{"formula": "Y₂Pd₃GaGe₄", "sg": "P4̄m2", "xc": "r²SCAN", "unit cell volume [Å³]": 182.8, "number of atoms in the cell": 10}
{"formula": "LaScNiO4", "sg": "I4mm", "xc": "MACE-MPA-0 (machine-learned potential)", "unit cell volume [Å³]": 172.1, "number of atoms in the cell": 14}
{"formula": "Ba₂LaPt", "sg": "Amm2", "xc": "r2SCAN+rVV10", "unit cell volume (8 atoms) [Å³]": 341.0}
{"formula": "CaFe₂HfO₆", "sg": "R32", "xc": "PBEsol", "unit cell volume (hexagonal axes) [Å³]": 305.1, "number of formula units Z": 3}
{"formula": "Ni₂RhPt₈", "sg": "P1̄", "xc": "r²SCAN", "unit cell volume [Å³]": 159.8, "number of formula units Z": 1}
{"formula": "Cr₃WTi₂C₆", "sg": "C2/m", "xc": "BEEF-vdW", "unit cell volume (24 atoms) [Å³]": 228.2}
{"formula": "RbNa₂As", "sg": "R3̄m", "xc": "r²SCAN", "unit cell volume (hexagonal axes, Z = 3) [Å³]": 370.6}
{"formula": "TcAl2", "sg": "I4/mmm", "xc": "r²SCAN", "unit cell volume [Å³]": 85.86, "number of formula units Z": 2}
{"formula": "Cs₂RbTaO₈", "sg": "I4̄2m", "xc": "MACE-MPA-0 (machine-learned potential)", "unit cell volume (24 atoms) [Å³]": 469.1}
{"formula": "Fe₂Pd₆Cu", "sg": "Fmmm", "xc": "r²SCAN", "unit cell volume [Å³]": 508.0, "number of formula units Z": 4}
{"formula": "orthorhombic CaCl2", "sg": "Pnnm", "xc": "r²SCAN", "unit cell volume (6 atoms) [Å³]": 168.5}
{"formula": "ZrWN2", "sg": "R-3m", "xc": "PBEsol", "unit cell volume (hexagonal axes, Z = 3) [Å³]": 129.1}
{"formula": "TiO₂ (titanium dioxide)", "sg": "P6₂22", "xc": "PBEsol", "unit cell volume (9 atoms) [Å³]": 177.4}
{"formula": "RbScSnO₄", "sg": "Pm", "xc": "r²SCAN", "unit cell volume [Å³]": 116.7, "number of formula units Z": 1}
{"formula": "MgCd3ZnTe5", "sg": "R3m", "xc": "LDA", "unit cell volume (hexagonal axes) [Å³]": 960.2, "number of formula units Z": 3, "volume per atom [Å³]": 32.01}
{"formula": "Na3Y3HfSe8", "sg": "R-3m", "xc": "r2SCAN+rVV10", "unit cell volume (hexagonal axes) [Å³]": 1176, "number of atoms in the cell": 45, "volume per atom [Å³]": 26.14}